Computed values

FeVB2O6 (R-3, No. 148), start: r²SCAN by spin-polarised G0W0@r2SCAN -> margin from the conduction edge up to the lowest empty d level by G0W0 from r2SCAN 0.00 eV
thiospinel Cr2MgS4, start: r²SCAN by spin-polarised G0W0@r2SCAN -> margin from the conduction edge up to the lowest empty d level by G0W0 from r2SCAN 0.00 eV